Compound; Space group; Functional; Unit-cell volume [Å³]; Number of atoms in the cell
O8 Sn1 Zr3; Pm-3m; SevenNet-l3i5 (machine-learned potential); 136.8; 12